Simulation summary

* HfMoN2 (space group P-6m2): GGA-PBEsol unit-cell volume 49.41 Å³, number of atoms in the cell 4